Task: estimate the r2SCAN meta-GGA result for Ce₅B₂N₆ [C2/m, #12].
Answer: energy above hull 0.0 meV/atom, cohesive energy 6.29 eV/atom, states at Fermi level 0.71 per eV per atom, unenhanced Sommerfeld coefficient 21.8 mJ/(mol K²) and density 7.27 g/cm³

Task: estimate the r2SCAN, harmonic result for IrSi2 [Fm-3m].
Answer: ratio of the lowest phonon gap's upper edge to its lower (1 if there is no gap) by r2SCAN 1.34, zero-point energy by r2SCAN 43.8 meV per atom and vibrational entropy at 298 K by r2SCAN 81.6 J/(mol K)

Task: estimate the r2SCAN+DMFT at 600 K with a fixed double counting result for Fe₆PdCuAl₈ [P4/mmm, #123].
Answer: magnetic ions' share of the states at the poorer edge of the gap by DMFT, taken as 0 if there is no gap or a wide band sets it 0.00 % and electronic heat capacity coefficient by DMFT 56 mJ/(mol K²)

Q: What does r2SCAN+rVV10 give for Y₈SnBi₃Te₄ [R-3m, #166]?
A: The energy above hull is 7 meV/atom, the cohesive energy is 4.85 eV/atom, the states at Fermi level is 0.36 per eV per atom, the unenhanced Sommerfeld coefficient is 13.6 mJ/(mol K²), the density is 6.80 g/cm³ and the formation energy with spin-orbit coupling is -1.348 eV/atom.

Q: What does r2SCAN meta-GGA give for Ag₅ZnIn [P4/mmm, #123]?
A: The energy above hull is 87 meV/atom, the cohesive energy is 2.56 eV/atom, the states at Fermi level is 0.33 per eV per atom, the unenhanced Sommerfeld coefficient is 5.39 mJ/(mol K²) and the density is 9.26 g/cm³.

Q: What does PET-OMAD-S (machine-learned potential) give for CaZnAsF [P4/nmm, #129]?
A: The lowest optical phonon at the zone centre (negative if imaginary) is 80.14 cm⁻¹, the mean linear thermal expansion coefficient at 300 K is 15.72 10⁻⁶/K, the mean Grüneisen parameter at 300 K is 1.272, the heat capacity at constant pressure at 300 K is 94.88 J/(mol K) and the entropy at 298.15 K is 128.68 J/(mol K).

Q: What does PBEsol+DMFT give for the (001) surface plane of VO [P4/nmm, #129] (slab thickness = 17.9 Å)?
A: The electronic heat capacity coefficient γ is 10.492 mJ/(mol K²).

Q: What does r2SCAN meta-GGA give for ScFe₂Ga₂C [P4/mmm, #123]?
A: The energy above hull is 140 meV/atom, the cohesive energy is 4.64 eV/atom, the states at Fermi level is 0.56 per eV per atom, the unenhanced Sommerfeld coefficient is 7.98 mJ/(mol K²) and the density is 6.40 g/cm³.

Q: What does r2SCAN meta-GGA give for L21 Ni₂ZrGa?
A: The superconducting gap is 1.8 meV, the gap spread is 38 %, the London penetration depth is 78 nm, the coherence length is 14 nm, the Sommerfeld coefficient with phonon enhancement is 21 mJ/(K² mol of formula units) and the states of both spins at Fermi level is 0.79 per eV per atom.
When Ni2ZrGa (Fm-3m) is measured, the Sommerfeld coefficient is 17.32 mJ/(mol K²) (Heusler, normal state, superconductivity suppressed by field, low-temperature specific heat).

Task: estimate the r2SCAN, harmonic result for Ca7Pb6La2Ge6Si3O34 [P-6].
Answer: ratio of the lowest phonon gap's upper edge to its lower (1 if there is no gap) by r2SCAN 1.03, zero-point energy by r2SCAN 65.9 meV per atom and vibrational entropy at 298 K by r2SCAN 1317 J/(mol K)

Task: estimate the r2SCAN meta-GGA result for HfNi₄Ag [F-43m, #216].
Answer: energy above hull 18 meV/atom, cohesive energy 4.96 eV/atom, states at Fermi level 0.62 per eV per atom, unenhanced Sommerfeld coefficient 8.70 mJ/(mol K²), density 11.24 g/cm³ and formation energy with spin-orbit coupling -0.317 eV/atom

Task: estimate the r2SCAN meta-GGA result for YCuMgSe₃ [P2₁/m, #11].
Answer: vibrational entropy (50 K) 24.0 J/(mol K), vibrational entropy (100 K) 78.0 J/(mol K), vibrational entropy (200 K) 162.6 J/(mol K), vibrational entropy (298 K) 218.4 J/(mol K), vibrational entropy (600 K) 320.4 J/(mol K) and vibrational entropy (1000 K) 396.0 J/(mol K)

Q: What does r2SCAN meta-GGA give for Y₁₀Ge₃Se₇ [C2/m, #12]?
A: The energy above hull is 0.0 meV/atom, the cohesive energy is 5.37 eV/atom, the states at Fermi level is 0.32 per eV per atom, the unenhanced Sommerfeld coefficient is 15.2 mJ/(mol K²) and the density is 5.62 g/cm³.

Q: What does PBEsol+DMFT give for the (0001) surface plane of Co₂Ga₂Sn [P-3m1, #164] (slab thickness = 4.9 Å)?
A: The electronic heat capacity coefficient γ is 9.370 mJ/(mol K²).

Q: What does PET-OMAD-S (machine-learned potential) give for TaP₂ [P-1, #2]?
A: The mean linear thermal expansion coefficient at 300 K is 4.799 10⁻⁶/K, the mean Grüneisen parameter at 300 K is 0.988, the heat capacity at constant pressure at 300 K is 65.37 J/(mol K) and the entropy at 298.15 K is 70.41 J/(mol K).

Q: What does r2SCAN meta-GGA give for YFePdSi₂ [I-4m2, #119]?
A: The energy above hull is 26 meV/atom, the cohesive energy is 5.20 eV/atom, the states at Fermi level is 0.63 per eV per atom, the unenhanced Sommerfeld coefficient is 7.45 mJ/(mol K²) and the density is 6.25 g/cm³.

Task: estimate the r2SCAN meta-GGA result for La₂MgAl₃ [P6₃/mmc, #194].
Answer: energy above hull 0.0 meV/atom, cohesive energy 3.84 eV/atom, states at Fermi level 0.47 per eV per atom, unenhanced Sommerfeld coefficient 6.60 mJ/(mol K²) and density 4.49 g/cm³

Q: What does r2SCAN meta-GGA give for Sr₃AlO [Pm-3m, #221]?
A: The lowest optical phonon at the zone centre (negative if imaginary) is 83.36 cm⁻¹, the mean linear thermal expansion coefficient at 300 K is 15.63 10⁻⁶/K, the mean Grüneisen parameter at 300 K is 1.401, the heat capacity at constant pressure at 300 K is 123.50 J/(mol K) and the entropy at 298.15 K is 190.40 J/(mol K).

Q: What does r2SCAN meta-GGA give for TbCd₃ [Cmcm, #63]?
A: The energy above hull is 0.0 meV/atom, the states at Fermi level is 0.45 per eV per atom, the unenhanced Sommerfeld coefficient is 4.28 mJ/(mol K²) and the density is 8.84 g/cm³.

Task: estimate the r2SCAN meta-GGA result for La₂O [P4/mmm, #123].
Answer: energy above hull 40 meV/atom, cohesive energy 5.57 eV/atom, states at Fermi level 0.99 per eV per atom, unenhanced Sommerfeld coefficient 7.02 mJ/(mol K²) and density 7.05 g/cm³

Q: What does r2SCAN meta-GGA give for LaYS₂ [P4/mmm, #123]?
A: The energy above hull is 57 meV/atom, the cohesive energy is 5.79 eV/atom, the states at Fermi level is 0.54 per eV per atom, the unenhanced Sommerfeld coefficient is 5.12 mJ/(mol K²) and the density is 5.17 g/cm³.

Task: estimate the r2SCAN meta-GGA result for Ta₄GaGe [P4/mcc, #124].
Answer: energy above hull 37 meV/atom, cohesive energy 6.75 eV/atom, states at Fermi level 0.47 per eV per atom, unenhanced Sommerfeld coefficient 6.60 mJ/(mol K²), density 14.33 g/cm³ and formation energy with spin-orbit coupling -0.344 eV/atom

Q: What does r2SCAN meta-GGA give for Y2FeC4 [Ibam]?
A: The specific heat at 300 K is 0.449 J/(g K) and the electrons part of heat capacity is 0.7 J/(mol K).

Q: What does r2SCAN meta-GGA give for Ba₅InAl₅ [P-6m2, #187]?
A: The energy above hull is 0.0 meV/atom, the cohesive energy is 3.13 eV/atom, the states at Fermi level is 0.53 per eV per atom, the unenhanced Sommerfeld coefficient is 13.8 mJ/(mol K²) and the density is 4.28 g/cm³.